Simulation summary

Crystal	Symmetry	Theory	Result
Y4Al3Sn	Pmm2	r²SCAN	ΔE_hull 43 meV per atom; E_coh 4.41 eV/atom; density of states at the Fermi level 0.57 per eV per atom; bare electronic specific heat coefficient γ 10.64 mJ/(mol K²); crystallographic density D_x 4.43 g/cc; formation energy per atom including spin-orbit coupling -0.591 eV/atom
Hf2NbZn	P4/mmm	r²SCAN	ΔE_hull 93 meV per atom; E_coh 5.22 eV/atom; density of states at the Fermi level 0.63 per eV per atom; bare electronic specific heat coefficient γ 5.92 mJ/(mol K²); crystallographic density D_x 11.38 g/cc; formation energy per atom including spin-orbit coupling -0.059 eV/atom
Zr6FeAl2	P-62m	r²SCAN	ΔE_hull 40 meV per atom; E_coh 5.38 eV/atom; density of states at the Fermi level 0.98 per eV per atom; bare electronic specific heat coefficient γ 20.79 mJ/(mol K²); crystallographic density D_x 5.98 g/cc
La3Pd4Si2	C2/m	r²SCAN	ΔE_hull 39 meV per atom; E_coh 5.09 eV/atom; density of states at the Fermi level 0.66 per eV per atom; bare electronic specific heat coefficient γ 13.95 mJ/(mol K²); crystallographic density D_x 7.36 g/cc
Ba2Zn3	Cmcm	r²SCAN	ΔE_hull 33 meV per atom; E_coh 1.88 eV/atom; density of states at the Fermi level 0.80 per eV per atom; bare electronic specific heat coefficient γ 9.45 mJ/(mol K²); crystallographic density D_x 4.94 g/cc
Ag5Zn2In2	P-1	r²SCAN	ΔE_hull 81 meV per atom; E_coh 2.43 eV/atom; density of states at the Fermi level 0.25 per eV per atom; bare electronic specific heat coefficient γ 5.22 mJ/(mol K²); crystallographic density D_x 9.27 g/cc
YCo3	Pmmn	r²SCAN	ΔE_hull 58 meV per atom; E_coh 4.65 eV/atom; density of states at the Fermi level 0.50 per eV per atom; bare electronic specific heat coefficient γ 4.76 mJ/(mol K²); crystallographic density D_x 6.73 g/cc
LaCoGa	P21/c	r²SCAN	ΔE_hull 69 meV per atom; E_coh 4.22 eV/atom; density of states at the Fermi level 0.62 per eV per atom; bare electronic specific heat coefficient γ 4.41 mJ/(mol K²); crystallographic density D_x 7.16 g/cc
Y2AuGe2	C2/m	r²SCAN	ΔE_hull 51 meV per atom; E_coh 4.78 eV/atom; density of states at the Fermi level 0.48 per eV per atom; bare electronic specific heat coefficient γ 5.65 mJ/(mol K²); crystallographic density D_x 8.06 g/cc; formation energy per atom including spin-orbit coupling -0.904 eV/atom
Ti2Ni3Rh3	Pmmm	r²SCAN	ΔE_hull 5 meV per atom; E_coh 5.54 eV/atom; density of states at the Fermi level 0.46 per eV per atom; bare electronic specific heat coefficient γ 8.72 mJ/(mol K²); crystallographic density D_x 9.41 g/cc
Co5Ga4Ge	P4/mmm	r²SCAN	ΔE_hull 42 meV per atom; E_coh 4.02 eV/atom; density of states at the Fermi level 0.34 per eV per atom; bare electronic specific heat coefficient γ 8.0 mJ/(mol K²); crystallographic density D_x 9.15 g/cc
Am2Se2S	Cmcm	r2SCAN+rVV10	ΔE_hull 64 meV per atom; E_coh 4.63 eV/atom; density of states at the Fermi level 0.86 per eV per atom; bare electronic specific heat coefficient γ 10.20 mJ/(mol K²); crystallographic density D_x 8.76 g/cc; formation energy per atom including spin-orbit coupling -1.922 eV/atom
MgPt7Ge2	I4/mmm	r²SCAN	ΔE_hull 0.0 meV per atom; E_coh 5.44 eV/atom; density of states at the Fermi level 0.49 per eV per atom; bare electronic specific heat coefficient γ 11.6 mJ/(mol K²); crystallographic density D_x 15.9 g/cc; formation energy per atom including spin-orbit coupling -0.474 eV/atom
La4Cu3Ge	Pmm2	r²SCAN	ΔE_hull 58 meV per atom; E_coh 4.26 eV/atom; density of states at the Fermi level 0.83 per eV per atom; bare electronic specific heat coefficient γ 15.60 mJ/(mol K²); crystallographic density D_x 6.62 g/cc
RbFeTc2O8	P-3m1	r2SCAN+U	ΔE_hull 94 meV per atom; density of states at the Fermi level 0.29 per eV per atom; bare electronic specific heat coefficient γ 8.0 mJ/(mol K²); crystallographic density D_x 3.66 g/cc
Nb2VSn	P42/mmc	r²SCAN	ΔE_hull 44 meV per atom; E_coh 5.36 eV/atom; density of states at the Fermi level 1.31 per eV per atom; bare electronic specific heat coefficient γ 12.36 mJ/(mol K²); crystallographic density D_x 8.27 g/cc; formation energy per atom including spin-orbit coupling -0.156 eV/atom